DFT results

1. CsPt2Se3 [R-3m]: LDA unit cell volume (hexagonal axes, 36 atoms) 970.2 Å³
2. titanium(IV) oxide (TiO2) [No. 152]: PBE unit cell volume 181.5 Å³, number of formula units Z 3
3. Ni3IrSi2 [No. 164]: PBE unit cell volume (6 atoms) 70.03 Å³
4. In4CdMgS8 [No. 216]: r2SCAN unit cell volume 1282 Å³, number of formula units Z 4
5. In2AlN3 [P3m1]: PET-MAD-S 1.6 (machine-learned potential) unit cell volume (6 atoms) 82.75 Å³, volume per atom 13.79 Å³
6. auric chloride (AuCl3) [No. 14]: r²SCAN-L unit cell volume (Z = 4) 442.2 Å³, volume per atom 27.64 Å³
7. Ni2BaSi2O7 [No. 139]: HSE06 (remark: not the ground state) unit cell volume 236.7 Å³, number of formula units Z 2
8. calcium boride (CaB6) [No. 221]: r²SCAN+D3 unit cell volume (Z = 1) 70.07 Å³
9. ZnCdSeTe [No. 160]: HSE06 unit cell volume (hexagonal axes) 348.3 Å³, number of formula units Z 3, volume per atom 29.03 Å³
10. HfRb2ClBr5 [No. 107]: MS1 unit cell volume (18 atoms) 638.2 Å³
11. PtIrB2 [No. 51]: r2SCAN unit cell volume (8 atoms) 98.64 Å³
12. Li2GeWN4 [Pmn21]: r2SCAN unit cell volume (16 atoms) 187.5 Å³
13. rock-salt TlBr [Fm-3m]: PBEsol unit cell volume 279.7 Å³, number of formula units Z 4
14. ZrHf2C3 [P-3m1]: PET-MAD-S 1.6 (machine-learned potential) unit cell volume (Z = 1) 76.32 Å³
15. NbTa5N6 [No. 8]: r2SCAN unit cell volume 274.3 Å³, number of atoms in the cell 24
16. TaCu3 [Pm-3m]: WC unit cell volume 52.97 Å³, number of atoms in the cell 4, volume per atom 13.24 Å³
17. vanadium(IV) oxide (VO2) [No. 152]: PBE unit cell volume (9 atoms) 168.3 Å³
18. Cs4RhO5 [P21/m]: r2SCAN unit cell volume (20 atoms) 468.0 Å³
19. Ti15ZnMg4N20 [No. 83]: r2SCAN unit cell volume 379.6 Å³, number of formula units Z 1, volume per atom 9.490 Å³
20. GaMgAgTe3 [No. 20]: r2SCAN unit cell volume 760.1 Å³, number of formula units Z 4
21. AlNaSi [No. 194]: PBE unit cell volume (Z = 2) 142.0 Å³
22. ordered Mg0.5Zn0.5SiO3 [No. 15]: MACE-MPA-0 (machine-learned potential) unit cell volume (40 atoms) 458.4 Å³
23. TaSi3CGe3 [No. 8]: PET-MAD-S 1.6 (machine-learned potential) unit cell volume 302.0 Å³, number of atoms in the cell 16
24. GaLu4Zn3 [No. 123]: PBEsol unit cell volume 162.1 Å³, number of formula units Z 1, volume per atom 20.26 Å³